First-principles data

## monoclinic K3La2PmTe6 (space group C2/m)
r2SCAN+rVV10 shifted to the HSE06 gap results
refractive index at long wavelengths: 2.46
electronic permittivity: 6.06
refractive index at 589 nm: 2.76
birefringence at long wavelengths: 0.164
birefringence at 589 nm: 0.283
onset of direct absorption at 1 per μm: 2.72 eV

## monoclinic CaCuGe2O6 (space group C2/c)
r2SCAN shifted to the HSE06 gap results
refractive index at long wavelengths: 1.73
electronic permittivity: 3.00
refractive index at 589 nm: 1.76
birefringence at long wavelengths: 0.048
birefringence at 589 nm: 0.052
Abbe number: 37

## orthorhombic Ag2GeTe3 (space group Cmc21)
r2SCAN+rVV10 shifted to the HSE06 gap results
refractive index at long wavelengths: 3.49
electronic permittivity: 12.2
refractive index at 589 nm: 3.27
birefringence at long wavelengths: 0.241
birefringence at 589 nm: 0.478
onset of direct absorption at 1 per μm: 0.74 eV

## monoclinic Cs2RbTlCl4 (space group P2/m)
r2SCAN+rVV10 shifted to the HSE06 gap results
refractive index at long wavelengths: 1.69
electronic permittivity: 2.84
refractive index at 589 nm: 1.72
birefringence at long wavelengths: 0.005
birefringence at 589 nm: 0.006
Abbe number: 32

## tetragonal Ba2CuZnO4 (space group P4/mmm)
r2SCAN shifted to the HSE06 gap results
refractive index at long wavelengths: 2.14
electronic permittivity: 4.57
refractive index at 589 nm: 2.43
birefringence at long wavelengths: 0.167
birefringence at 589 nm: 0.484
onset of direct absorption at 1 per μm: 2.62 eV

## NpTiCl6 (space group C2/m)
r2SCAN+U+rVV10 shifted to the HSE06 gap results
refractive index at long wavelengths: 1.97
electronic permittivity: 3.89
refractive index at 589 nm: 2.34
birefringence at long wavelengths: 0.270
birefringence at 589 nm: 0.897
onset of direct absorption at 1 per μm: 2.17 eV

## monoclinic Na2Ni2PtO6 (space group C2/m)
r2SCAN+U shifted to the HSE06 gap results
refractive index at long wavelengths: 2.31
electronic permittivity: 5.32
refractive index at 589 nm: 2.78
birefringence at long wavelengths: 0.497
birefringence at 589 nm: 1.059
onset of direct absorption at 1 per μm: 2.14 eV

## orthorhombic Ba3Al2F12 (space group Pnnm)
r2SCAN shifted to the HSE06 gap results
refractive index at long wavelengths: 1.50
electronic permittivity: 2.24
refractive index at 589 nm: 1.50
birefringence at long wavelengths: 0.004
birefringence at 589 nm: 0.004
Abbe number: 110

## Al4As2O9 (space group Pbam)
r2SCAN shifted to the HSE06 gap results
refractive index at long wavelengths: 1.81
electronic permittivity: 3.29
refractive index at 589 nm: 1.84
birefringence at long wavelengths: 0.024
birefringence at 589 nm: 0.028
Abbe number: 43

## orthorhombic KNa2MgH5 (space group Immm)
r2SCAN shifted to the HSE06 gap results
refractive index at long wavelengths: 1.69
electronic permittivity: 2.85
refractive index at 589 nm: 1.73
birefringence at long wavelengths: 0.009
birefringence at 589 nm: 0.011
Abbe number: 22

## monoclinic Li4FeSi2O7 (space group Cc)
r2SCAN+U shifted to the HSE06 gap results
refractive index at long wavelengths: 1.65
electronic permittivity: 2.72
refractive index at 589 nm: 1.67
birefringence at long wavelengths: 0.013
birefringence at 589 nm: 0.015
Abbe number: 55

## rhombohedral RbBiTe2 (space group R-3m)
r2SCAN shifted to the HSE06 gap + SOC results
refractive index at long wavelengths: 3.58
electronic permittivity: 12.8
refractive index at 589 nm: 3.89
birefringence at long wavelengths: 0.674
birefringence at 589 nm: 0.133
onset of direct absorption at 1 per μm: 1.05 eV